DFT results

RbMgFeF6 (Imma)
functional: DFT-HSE06
max abs(m) in Fe atomic spheres: 4.11 μ_B

TlLaCu2F8 (I422)
functional: DFT-HSE06
max abs(m) in Cu atomic spheres: 0.81 μ_B

Mg2MnVO6 (P1)
functional: DFT-HSE06
max abs(m) in Mn atomic spheres: 3.22 μ_B
max abs(m) in V atomic spheres: 0.13 μ_B

CuNiGe2O6 (C2/c)
functional: DFT-HSE06
max abs(m) in Ni atomic spheres: 1.72 μ_B
max abs(m) in Cu atomic spheres: 0.77 μ_B

RbCdFe2Br8 (C2/m)
functional: DFT-HSE06
max abs(m) in Fe atomic spheres: 3.95 μ_B
max abs(m) in Br atomic spheres: 0.16 μ_B

FrFePO4·6H2O (Imm2)
functional: DFT-HSE06
max abs(m) in Fe atomic spheres: 3.52 μ_B

Sr2ZnPtO6 (P21/c)
functional: DFT-HSE06
max abs(m) in Pt atomic spheres: 0.66 μ_B
max abs(m) in O atomic spheres: 0.18 μ_B

Pb2MnSnCl8 (P2/m)
functional: DFT-HSE06
max abs(m) in Mn atomic spheres: 4.51 μ_B

CdFeSnO4 (Imma)
functional: DFT-HSE06
max abs(m) in Fe atomic spheres: 3.48 μ_B

CsUBr6 (R-3m)
functional: DFT-HSE06
max abs(m) in U atomic spheres: 1.16 μ_B

K3MoF8 (C2/c)
functional: DFT-HSE06
max abs(m) in Mo atomic spheres: 0.60 μ_B

Mg3MnO4 (Pmmm)
functional: DFT-HSE06
max abs(m) in Mn atomic spheres: 4.18 μ_B